compound	symmetry	functional	result
ZrPtAl	Pnma	r2SCAN	field gradient Vzz (Zr) 4.91 ×10²¹ V/m²; field gradient's asymmetry (Zr) 0.35; quadrupole coupling size (Zr) 20.9 MHz; highest NQR line (Zr) 6.13 MHz; field gradient Vzz (Al) 1.22 ×10²¹ V/m²; field gradient's asymmetry (Al) 0.44
RbSrPS4	P21/m	r2SCAN+rVV10	field gradient Vzz (Rb) -2.69 ×10²¹ V/m²; field gradient's asymmetry (Rb) 0.88; quadrupole coupling size (Rb) 8.67 MHz; highest NQR line (Rb) 4.86 MHz; field gradient Vzz (Sr) -3.79 ×10²¹ V/m²; field gradient's asymmetry (Sr) 0.53
Ba3O2(AsO4)	Cmc21	r2SCAN	field gradient Vzz (As) -1.17 ×10²¹ V/m²; field gradient's asymmetry (As) 0.62; quadrupole coupling size (As) 8.82 MHz; highest NQR line (As) 4.69 MHz
TcBr3	Pmmn	r2SCAN+rVV10	field gradient Vzz (Tc) 13.4 ×10²¹ V/m²; field gradient's asymmetry (Tc) 0.68; quadrupole coupling size (Tc) 41.8 MHz; highest NQR line (Tc) 6.69 MHz
C20H14Te2	C2/c	r2SCAN+rVV10	field gradient Vzz (Te) -90.5 ×10²¹ V/m²; field gradient's asymmetry (Te) 0.38
Na2SrV4O12	P4/nbm	r2SCAN	field gradient Vzz (Na) 0.95 ×10²¹ V/m²; field gradient's asymmetry (Na) 0.02; quadrupole coupling size (Na) 2.39 MHz; highest NQR line (Na) 1.19 MHz; field gradient Vzz (Sr) 4.05 ×10²¹ V/m²; field gradient's asymmetry (Sr) 0.00
ZnInGaTeS3	P1	r2SCAN+rVV10	field gradient Vzz (Zn) 1.22 ×10²¹ V/m²; field gradient's asymmetry (Zn) 0.37; quadrupole coupling size (Zn) 3.60 MHz; highest NQR line (Zn) 1.05 MHz; field gradient Vzz (In) -3.11 ×10²¹ V/m²; field gradient's asymmetry (In) 0.04
InSn3Se4	P4/mmm	r2SCAN+rVV10	field gradient Vzz (In) 0.45 ×10²¹ V/m²; field gradient's asymmetry (In) 0.00; quadrupole coupling size (In) 8.33 MHz; highest NQR line (In) 1.39 MHz
Co(BrO4)2·6H2O	P-3m1	r2SCAN+rVV10	field gradient Vzz (Co) 10.8 ×10²¹ V/m²; field gradient's asymmetry (Co) 0.00; quadrupole coupling size (Co) 110 MHz; highest NQR line (Co) 23.6 MHz; field gradient Vzz (H) 3.92 ×10²¹ V/m²; field gradient's asymmetry (H) 0.12
CaPdPt3B	P6/mmm	r2SCAN	field gradient Vzz (Pd) -5.47 ×10²¹ V/m²; field gradient's asymmetry (Pd) 0.00; quadrupole coupling size (Pd) 87.3 MHz; highest NQR line (Pd) 26.2 MHz; field gradient's asymmetry (B) 0.00
HgGa2O4	Fd-3m	r2SCAN	field gradient Vzz (Hg) 0.00 ×10²¹ V/m²; field gradient Vzz (Ga) -4.33 ×10²¹ V/m²; field gradient's asymmetry (Ga) 0.00; quadrupole coupling size (Ga) 17.9 MHz; highest NQR line (Ga) 8.96 MHz; field gradient Vzz (O) 0.66 ×10²¹ V/m²
Fr3CrF6	Fm-3m	r2SCAN+U	field gradient Vzz (Cr) 0.00 ×10²¹ V/m²; field gradient Vzz (F) 6.75 ×10²¹ V/m²; field gradient's asymmetry (F) 0.00
Mg4Pd2In3	C2/m	r2SCAN	field gradient Vzz (Pd) 3.54 ×10²¹ V/m²; field gradient's asymmetry (Pd) 0.46; quadrupole coupling size (Pd) 56.5 MHz; highest NQR line (Pd) 16.3 MHz
Zr4Rh7Ge6	Im-3m	r2SCAN	field gradient Vzz (Zr) 16.5 ×10²¹ V/m²; field gradient's asymmetry (Zr) 0.00; quadrupole coupling size (Zr) 70.1 MHz; highest NQR line (Zr) 21.0 MHz; field gradient Vzz (Ge) 3.13 ×10²¹ V/m²; field gradient's asymmetry (Ge) 0.00
C7H17CoF3N5O6S	P21	r2SCAN+rVV10	field gradient Vzz (Co) 3.25 ×10²¹ V/m²; field gradient's asymmetry (Co) 0.66; quadrupole coupling size (Co) 33.0 MHz; highest NQR line (Co) 6.75 MHz; field gradient Vzz (S) 2.73 ×10²¹ V/m²; field gradient's asymmetry (S) 0.40
NaMgVCl6	P-31c	r2SCAN+U	field gradient Vzz (Cl) -8.27 ×10²¹ V/m²; field gradient's asymmetry (Cl) 0.93; quadrupole coupling size (Cl) 16.3 MHz; highest NQR line (Cl) 9.28 MHz
Ba2Ag4GaSn3	P-4m2	r2SCAN	field gradient Vzz (Ba) 3.12 ×10²¹ V/m²; field gradient's asymmetry (Ba) 0.18; quadrupole coupling size (Ba) 17.8 MHz; highest NQR line (Ba) 8.96 MHz; field gradient Vzz (Ga) -4.20 ×10²¹ V/m²; field gradient's asymmetry (Ga) 0.00
Ti6Ni5Ga	P-1	r2SCAN	field gradient Vzz (Ga) -3.29 ×10²¹ V/m²; field gradient's asymmetry (Ga) 0.54; quadrupole coupling size (Ga) 13.6 MHz; highest NQR line (Ga) 7.11 MHz
Cs2PaUSe6	Fm-3m	r2SCAN+rVV10	field gradient Vzz (Cs) 0.00 ×10²¹ V/m²; field gradient Vzz (Se) -0.60 ×10²¹ V/m²; field gradient's asymmetry (Se) 0.01
LiTl2TaS4	C2	r2SCAN+rVV10	field gradient Vzz (Li) 0.162 ×10²¹ V/m²; field gradient's asymmetry (Li) 0.80; quadrupole coupling size (Li) 0.157 MHz; highest NQR line (Li) 0.087 MHz; field gradient Vzz (Ta) -10.1 ×10²¹ V/m²; field gradient's asymmetry (Ta) 0.62
Dy(SeO3)Cl	Pnma	r2SCAN	field gradient Vzz (Se) -36.1 ×10²¹ V/m²; field gradient's asymmetry (Se) 0.17; field gradient Vzz (Cl) 5.31 ×10²¹ V/m²; field gradient's asymmetry (Cl) 0.33; quadrupole coupling size (Cl) 10.5 MHz; highest NQR line (Cl) 5.34 MHz
ScPd2Cu3	C2/c	r2SCAN	field gradient Vzz (Sc) -1.30 ×10²¹ V/m²; field gradient's asymmetry (Sc) 0.86; quadrupole coupling size (Sc) 6.89 MHz; highest NQR line (Sc) 1.36 MHz; field gradient Vzz (Pd) 8.50 ×10²¹ V/m²; field gradient's asymmetry (Pd) 0.81
Cs4Mg2PbSn	Amm2	r2SCAN	field gradient Vzz (Sn) 3.55 ×10²¹ V/m²; field gradient's asymmetry (Sn) 0.67
RhZnGa2	Cmcm	r2SCAN	field gradient Vzz (Ga) -5.99 ×10²¹ V/m²; field gradient's asymmetry (Ga) 0.27; quadrupole coupling size (Ga) 24.8 MHz; highest NQR line (Ga) 12.5 MHz